NaPbClF₂ (Cmcm)
functional: DFT-HSE06
theoretical lowest direct bandgap: 5.68 eV
theoretical E_gap with SO coupling: 4.86 eV
theoretical minimum direct band gap with spin-orbit coupling: 5.24 eV

LiMn2S4 (P2/m)
functional: DFT-HSE06
theoretical lowest direct bandgap: 0.72 eV

Fr₂TcBr₆ (Fm3̄m)
functional: DFT-HSE06
theoretical lowest direct bandgap: 2.80 eV

Li₂InI₃ (C2/m)
functional: r2SCAN+rVV10
theoretical lowest direct bandgap: 3.13 eV
theoretical E_gap with SO coupling: 2.97 eV

GaVO₄ (P2/c)
functional: r2SCANh
theoretical lowest direct bandgap: 2.62 eV
density: 5.37 g cm⁻³
formation energy with respect to competing phases: 48 meV/atom

LiCa₂CuSeS₂ (R3̄m)
functional: DFT-HSE06
theoretical lowest direct bandgap: 2.82 eV

Gd₂HgO₄ (C2/m)
functional: DFT-r2SCAN
theoretical lowest direct bandgap: 2.72 eV
theoretical E_gap with SO coupling: 2.72 eV

InSnBr2F (P21/m)
functional: DFT-HSE06
theoretical lowest direct bandgap: 2.89 eV
theoretical E_gap with SO coupling: 2.71 eV
theoretical minimum direct band gap with spin-orbit coupling: 2.86 eV

C22H26Br2N2O2 (P-1)
functional: DFT-HSE06
theoretical lowest direct bandgap: 3.71 eV
theoretical E_gap with SO coupling: 3.65 eV

TaSbO₅ (C2/c)
functional: DFT-HSE06
theoretical lowest direct bandgap: 4.77 eV
theoretical E_gap with SO coupling: 4.39 eV
theoretical minimum direct band gap with spin-orbit coupling: 4.76 eV

KBeAs (P6̄m2)
functional: DFT-HSE06
theoretical lowest direct bandgap: 1.81 eV
theoretical E_gap with SO coupling: 1.61 eV

Sr3CaS4 (Cmmm)
functional: DFT-HSE06
theoretical lowest direct bandgap: 3.41 eV